Calculated properties

Compound  Symmetry  Method  Result
copper aluminium ditelluride  I-42d, tetragonal  r2SCAN+rVV10  one-dimensional r.m.s. amplitude of vibration of copper atoms at 0 K 0.052 angstrom; one-dimensional r.m.s. amplitude of vibration of aluminum atoms at 0 K 0.054 angstrom; one-dimensional r.m.s. amplitude of vibration of tellurium atoms at 0 K 0.039 angstrom
orthorhombic YF3  Pnma  DFT (r2SCAN)  one-dimensional r.m.s. amplitude of vibration of yttrium atoms at 0 K 0.035 angstrom; one-dimensional r.m.s. amplitude of vibration of fluorine atoms at 0 K 0.059 angstrom
praseodymium oxytelluride  I4/mmm, tetragonal  DFT (r2SCAN)  one-dimensional r.m.s. amplitude of vibration of praseodymium atoms at 0 K 0.033 angstrom; one-dimensional r.m.s. amplitude of vibration of oxygen atoms at 0 K 0.055 angstrom; one-dimensional r.m.s. amplitude of vibration of tellurium atoms at 0 K 0.042 angstrom
Pb2TeO5  C2/c  DFT (r2SCAN)  one-dimensional r.m.s. amplitude of vibration of lead atoms at 0 K 0.036 angstrom; one-dimensional r.m.s. amplitude of vibration of tellurium atoms at 0 K 0.030 angstrom; one-dimensional r.m.s. amplitude of vibration of oxygen atoms at 0 K 0.061 angstrom
Ruddlesden-Popper distrontium titanate  -  DFT (r2SCAN)  one-dimensional r.m.s. amplitude of vibration of strontium atoms at 0 K 0.040 angstrom; one-dimensional r.m.s. amplitude of vibration of titanium atoms at 0 K 0.038 angstrom; one-dimensional r.m.s. amplitude of vibration of oxygen atoms at 0 K 0.060 angstrom
cobalt monoarsenide  Pnma, orthorhombic  DFT (r2SCAN)  one-dimensional r.m.s. amplitude of vibration of cobalt atoms at 0 K 0.041 angstrom; one-dimensional r.m.s. amplitude of vibration of arsenic atoms at 0 K 0.036 angstrom
Ga<sub>6</sub>Ba<sub>4</sub>O<sub>12</sub>S  I-43m, cubic  DFT (r2SCAN)  one-dimensional r.m.s. amplitude of vibration of barium atoms at 0 K 0.041 angstrom; one-dimensional r.m.s. amplitude of vibration of gallium atoms at 0 K 0.039 angstrom; one-dimensional r.m.s. amplitude of vibration of oxygen atoms at 0 K 0.065 angstrom; one-dimensional r.m.s. amplitude of vibration of sulfur atoms at 0 K 0.061 angstrom
MnCaSi<sub>2</sub>O<sub>6</sub>  C2/c, monoclinic  r2SCAN+U  one-dimensional r.m.s. amplitude of vibration of calcium atoms at 0 K 0.050 angstrom; one-dimensional r.m.s. amplitude of vibration of manganese atoms at 0 K 0.043 angstrom; one-dimensional r.m.s. amplitude of vibration of silicon atoms at 0 K 0.041 angstrom; one-dimensional r.m.s. amplitude of vibration of oxygen atoms at 0 K 0.056 angstrom
ScBaSe<sub>2</sub>F  P4/mmm, tetragonal  DFT (r2SCAN)  one-dimensional r.m.s. amplitude of vibration of barium atoms at 0 K 0.043 angstrom; one-dimensional r.m.s. amplitude of vibration of scandium atoms at 0 K 0.045 angstrom; one-dimensional r.m.s. amplitude of vibration of selenium atoms at 0 K 0.044 angstrom; one-dimensional r.m.s. amplitude of vibration of fluorine atoms at 0 K 0.069 angstrom
In<sub>2</sub>PdLi  Fm-3m, cubic  DFT (r2SCAN)  one-dimensional r.m.s. amplitude of vibration of lithium atoms at 0 K 0.093 angstrom; one-dimensional r.m.s. amplitude of vibration of palladium atoms at 0 K 0.045 angstrom; one-dimensional r.m.s. amplitude of vibration of indium atoms at 0 K 0.041 angstrom
AgAlTeS  Cc  r2SCAN+rVV10  one-dimensional r.m.s. amplitude of vibration of silver atoms at 0 K 0.054 angstrom; one-dimensional r.m.s. amplitude of vibration of aluminum atoms at 0 K 0.054 angstrom; one-dimensional r.m.s. amplitude of vibration of tellurium atoms at 0 K 0.041 angstrom; one-dimensional r.m.s. amplitude of vibration of sulfur atoms at 0 K 0.054 angstrom
AlCuP<sub>2</sub>Se<sub>6</sub>  R3, rhombohedral  r2SCAN+rVV10  one-dimensional r.m.s. amplitude of vibration of copper atoms at 0 K 0.059 angstrom; one-dimensional r.m.s. amplitude of vibration of aluminum atoms at 0 K 0.056 angstrom; one-dimensional r.m.s. amplitude of vibration of phosphorus atoms at 0 K 0.047 angstrom; one-dimensional r.m.s. amplitude of vibration of selenium atoms at 0 K 0.045 angstrom
Tb3FeGaS7  P63  DFT (r2SCAN)  one-dimensional r.m.s. amplitude of vibration of terbium atoms at 0 K 0.037 angstrom; one-dimensional r.m.s. amplitude of vibration of iron atoms at 0 K 0.051 angstrom; one-dimensional r.m.s. amplitude of vibration of gallium atoms at 0 K 0.042 angstrom; one-dimensional r.m.s. amplitude of vibration of sulfur atoms at 0 K 0.051 angstrom
AgTbBaTe<sub>3</sub>  Cmcm, orthorhombic  r2SCAN+rVV10  one-dimensional r.m.s. amplitude of vibration of silver atoms at 0 K 0.049 angstrom; one-dimensional r.m.s. amplitude of vibration of barium atoms at 0 K 0.043 angstrom; one-dimensional r.m.s. amplitude of vibration of terbium atoms at 0 K 0.038 angstrom; one-dimensional r.m.s. amplitude of vibration of tellurium atoms at 0 K 0.040 angstrom
monoclinic Cr<sub>3</sub>Te<sub>4</sub>  -  r2SCAN+rVV10  one-dimensional r.m.s. amplitude of vibration of chromium atoms at 0 K 0.046 angstrom; one-dimensional r.m.s. amplitude of vibration of tellurium atoms at 0 K 0.038 angstrom
Ba2AgTeO6  I4/m  DFT (r2SCAN)  one-dimensional r.m.s. amplitude of vibration of silver atoms at 0 K 0.036 angstrom; one-dimensional r.m.s. amplitude of vibration of barium atoms at 0 K 0.038 angstrom; one-dimensional r.m.s. amplitude of vibration of tellurium atoms at 0 K 0.029 angstrom; one-dimensional r.m.s. amplitude of vibration of oxygen atoms at 0 K 0.063 angstrom
Al<sub>2</sub>Ca<sub>4</sub>Si<sub>2</sub>O<sub>11</sub>  C2, monoclinic  DFT (r2SCAN)  one-dimensional r.m.s. amplitude of vibration of calcium atoms at 0 K 0.049 angstrom; one-dimensional r.m.s. amplitude of vibration of aluminum atoms at 0 K 0.042 angstrom; one-dimensional r.m.s. amplitude of vibration of silicon atoms at 0 K 0.039 angstrom; one-dimensional r.m.s. amplitude of vibration of oxygen atoms at 0 K 0.057 angstrom
hcp metallic silver  -  DFT (r2SCAN)  one-dimensional r.m.s. amplitude of vibration of silver atoms at 0 K 0.041 angstrom
Ni<sub>2</sub>SrGe<sub>2</sub>  I4/mmm, tetragonal  DFT (r2SCAN)  one-dimensional r.m.s. amplitude of vibration of strontium atoms at 0 K 0.042 angstrom; one-dimensional r.m.s. amplitude of vibration of nickel atoms at 0 K 0.051 angstrom; one-dimensional r.m.s. amplitude of vibration of germanium atoms at 0 K 0.047 angstrom
K<sub>2</sub>Mn<sub>3</sub>H<sub>4</sub>P<sub>4</sub>O<sub>12</sub>  R-3m, rhombohedral  r2SCAN+U  one-dimensional r.m.s. amplitude of vibration of potassium atoms at 0 K 0.060 angstrom; one-dimensional r.m.s. amplitude of vibration of manganese atoms at 0 K 0.046 angstrom; one-dimensional r.m.s. amplitude of vibration of hydrogen atoms at 0 K 0.130 angstrom; one-dimensional r.m.s. amplitude of vibration of phosphorus atoms at 0 K 0.045 angstrom; one-dimensional r.m.s. amplitude of vibration of oxygen atoms at 0 K 0.064 angstrom
Zr<sub>3</sub>Lu<sub>4</sub>O<sub>12</sub>  P1, triclinic  DFT (r2SCAN)  one-dimensional r.m.s. amplitude of vibration of lutetium atoms at 0 K 0.029 angstrom; one-dimensional r.m.s. amplitude of vibration of zirconium atoms at 0 K 0.033 angstrom; one-dimensional r.m.s. amplitude of vibration of oxygen atoms at 0 K 0.054 angstrom
ZnGd<sub>2</sub>BaO<sub>5</sub>  Pnma, orthorhombic  DFT (r2SCAN)  one-dimensional r.m.s. amplitude of vibration of barium atoms at 0 K 0.039 angstrom; one-dimensional r.m.s. amplitude of vibration of gadolinium atoms at 0 K 0.030 angstrom; one-dimensional r.m.s. amplitude of vibration of zinc atoms at 0 K 0.040 angstrom; one-dimensional r.m.s. amplitude of vibration of oxygen atoms at 0 K 0.060 angstrom
Sr<sub>4</sub>GeTe<sub>5</sub>  I4, tetragonal  r2SCAN+rVV10  one-dimensional r.m.s. amplitude of vibration of strontium atoms at 0 K 0.046 angstrom; one-dimensional r.m.s. amplitude of vibration of germanium atoms at 0 K 0.061 angstrom; one-dimensional r.m.s. amplitude of vibration of tellurium atoms at 0 K 0.042 angstrom
Mn(H<sub>2</sub>PO<sub>4</sub>)<sub>2</sub>·2H<sub>2</sub>O  P2<sub>1</sub>/c, monoclinic  r2SCAN+U+rVV10  one-dimensional r.m.s. amplitude of vibration of manganese atoms at 0 K 0.047 angstrom; one-dimensional r.m.s. amplitude of vibration of hydrogen atoms at 0 K 0.130 angstrom; one-dimensional r.m.s. amplitude of vibration of phosphorus atoms at 0 K 0.047 angstrom; one-dimensional r.m.s. amplitude of vibration of oxygen atoms at 0 K 0.068 angstrom
Pt2Se3S  P-3m1  r2SCAN+rVV10  one-dimensional r.m.s. amplitude of vibration of platinum atoms at 0 K 0.029 angstrom; one-dimensional r.m.s. amplitude of vibration of selenium atoms at 0 K 0.039 angstrom; one-dimensional r.m.s. amplitude of vibration of sulfur atoms at 0 K 0.046 angstrom
Ag<sub>3</sub>Pt  Pm-3m, cubic  DFT (r2SCAN)  one-dimensional r.m.s. amplitude of vibration of platinum atoms at 0 K 0.033 angstrom; one-dimensional r.m.s. amplitude of vibration of silver atoms at 0 K 0.038 angstrom
AgMo<sub>3</sub>O<sub>14</sub>P<sub>2</sub>  P2<sub>1</sub>/m, monoclinic  r2SCAN+U  one-dimensional r.m.s. amplitude of vibration of silver atoms at 0 K 0.052 angstrom; one-dimensional r.m.s. amplitude of vibration of molybdenum atoms at 0 K 0.034 angstrom; one-dimensional r.m.s. amplitude of vibration of phosphorus atoms at 0 K 0.039 angstrom; one-dimensional r.m.s. amplitude of vibration of oxygen atoms at 0 K 0.062 angstrom
Sr2Fe2OSe2F2  I4/mmm  DFT (r2SCAN)  one-dimensional r.m.s. amplitude of vibration of strontium atoms at 0 K 0.042 angstrom; one-dimensional r.m.s. amplitude of vibration of iron atoms at 0 K 0.049 angstrom; one-dimensional r.m.s. amplitude of vibration of oxygen atoms at 0 K 0.063 angstrom; one-dimensional r.m.s. amplitude of vibration of selenium atoms at 0 K 0.042 angstrom; one-dimensional r.m.s. amplitude of vibration of fluorine atoms at 0 K 0.062 angstrom
BaSrCa2Te4  P2/m  r2SCAN+rVV10  one-dimensional r.m.s. amplitude of vibration of barium atoms at 0 K 0.040 angstrom; one-dimensional r.m.s. amplitude of vibration of strontium atoms at 0 K 0.046 angstrom; one-dimensional r.m.s. amplitude of vibration of calcium atoms at 0 K 0.056 angstrom; one-dimensional r.m.s. amplitude of vibration of tellurium atoms at 0 K 0.041 angstrom
VLiO<sub>2</sub>  C2/m, monoclinic  r2SCAN+U  one-dimensional r.m.s. amplitude of vibration of lithium atoms at 0 K 0.089 angstrom; one-dimensional r.m.s. amplitude of vibration of vanadium atoms at 0 K 0.038 angstrom; one-dimensional r.m.s. amplitude of vibration of oxygen atoms at 0 K 0.053 angstrom
Mg<sub>2</sub>BaF<sub>6</sub>  P4/mmm, tetragonal  DFT (r2SCAN)  one-dimensional r.m.s. amplitude of vibration of barium atoms at 0 K 0.035 angstrom; one-dimensional r.m.s. amplitude of vibration of magnesium atoms at 0 K 0.052 angstrom; one-dimensional r.m.s. amplitude of vibration of fluorine atoms at 0 K 0.065 angstrom
La<sub>3</sub>BO<sub>3</sub>N<sub>2</sub>  Pnma, orthorhombic  DFT (r2SCAN)  one-dimensional r.m.s. amplitude of vibration of lanthanum atoms at 0 K 0.033 angstrom; one-dimensional r.m.s. amplitude of vibration of boron atoms at 0 K 0.052 angstrom; one-dimensional r.m.s. amplitude of vibration of oxygen atoms at 0 K 0.062 angstrom; one-dimensional r.m.s. amplitude of vibration of nitrogen atoms at 0 K 0.060 angstrom